Task: estimate the DFT (r2SCAN) result for HfZrCN [P4/mmm].
Answer: lowest optical-branch frequency at the BZ center (negative for an imaginary mode) 184.6 cm-1

Task: estimate the DFT (r2SCAN) result for TaWTi2 [Fm-3m].
Answer: lowest optical-branch frequency at the BZ center (negative for an imaginary mode) 62.29 cm-1

Q: What does DFT (PBEsol) give for SrBe2N2 [I4/mcm]?
A: The lowest optical-branch frequency at the BZ center (negative for an imaginary mode) is 120.8 cm-1, the mean phonon thermal conductivity κph at a temperature of 300 K is 14.08 W m-1 K-1, the phonon thermal conductivity perpendicular to the c-axis at 300 K is 17.71 W m-1 K-1, the phonon thermal conductivity along the c-axis at 300 K is 6.818 W m-1 K-1 and the orientation-averaged phonon thermal conductivity at 300 K for isotopically pure material is 14.14 W m-1 K-1.

Q: What does DFT (PBE) give for BN (boron nitride) [F-43m] (-3% biaxial strain in the (001) plane)?
A: The lowest optical-branch frequency at the BZ center (negative for an imaginary mode) is 1098 cm-1.

Q: What does PET-MAD-S 1.6 (machine-learned potential) give for WNbCSi [P3m1]?
A: The lowest optical-branch frequency at the BZ center (negative for an imaginary mode) is 166.0 cm-1.

Q: What does DFT (PBEsol) give for GeSi3 [P-4m2]?
A: The lowest optical-branch frequency at the BZ center (negative for an imaginary mode) is 113.6 cm-1, the mean phonon thermal conductivity κph at a temperature of 300 K is 67.17 W m-1 K-1, the phonon thermal conductivity perpendicular to the c-axis at 300 K is 71.94 W m-1 K-1, the phonon thermal conductivity along the c-axis at 300 K is 57.62 W m-1 K-1 and the orientation-averaged phonon thermal conductivity at 300 K for isotopically pure material is 74.25 W m-1 K-1.
As measured, Si0.75Ge0.25 (alloy, amorphous) has a thermal conductivity of 0.76 W/(m K) (298 K, sputtered film, out-of-plane) and a thermal conductivity of 0.76 W/(m K) (298 K, cross-plane, sputtered film).

Task: estimate the DFT-LDA result for HgZnSeTe [R3m].
Answer: lowest optical-branch frequency at the BZ center (negative for an imaginary mode) 27.26 cm-1

Q: What does DFT (PBEsol) give for ordered Hf0.5Zr0.5N [P-6m2]?
A: The lowest optical-branch frequency at the BZ center (negative for an imaginary mode) is 155.5 cm-1, the phonon-limited basal-plane resistivity at 300 K is 27.64 μΩ cm, the e-ph resistivity at 300 K (I ∥ c) is 7.692 μΩ cm, the electron-phonon coupling constant λ is 0.346 and the average distance an electron travels between collisions at 300 K is 9.745 nm.

Q: What does PET-MAD-S 1.6 (machine-learned potential) give for D022 TiAl3 [I4/mmm] (+1.6% uniaxial strain along [001], other dimensions held)?
A: The lowest optical-branch frequency at the BZ center (negative for an imaginary mode) is 196.3 cm-1.

Q: What does PET-MAD-S 1.6 (machine-learned potential) give for AlWRuC [P-6m2]?
A: The lowest optical-branch frequency at the BZ center (negative for an imaginary mode) is 42.38 cm-1.

Task: estimate the DFT (PBEsol) result for CsCl-type AuZn (+0.5% uniaxial strain along [111]).
Answer: lowest optical-branch frequency at the BZ center (negative for an imaginary mode) 139.1 cm-1

Task: estimate the PET-MAD-S 1.6 (machine-learned potential) result for ZrWTi2Ge4 [I-4m2].
Answer: lowest optical-branch frequency at the BZ center (negative for an imaginary mode) -82.80 cm-1

Q: What does SevenNet-0 (machine-learned potential) give for WSiC2 [P-4m2]?
A: The lowest optical-branch frequency at the BZ center (negative for an imaginary mode) is 154.1 cm-1.

Q: What does DFT (PBEsol) give for antiperovskite potassium auride oxide (at 3 GPa)?
A: The lowest optical-branch frequency at the BZ center (negative for an imaginary mode) is 54.29 cm-1.

Task: estimate the DFT (PBEsol) result for Cu2MoRu [P4/mmm].
Answer: lowest optical-branch frequency at the BZ center (negative for an imaginary mode) 113.4 cm-1, phonon-limited basal-plane resistivity at 300 K 11.33 μΩ cm, e-ph resistivity at 300 K (I ∥ c) 90.89 μΩ cm, electron-phonon coupling constant λ 0.591 and average distance an electron travels between collisions at 300 K 5.497 nm

Q: What does DFT (PBEsol) give for CdSeO3 (cadmium selenite) [R-3c]?
A: The lowest optical-branch frequency at the BZ center (negative for an imaginary mode) is -421.7 cm-1.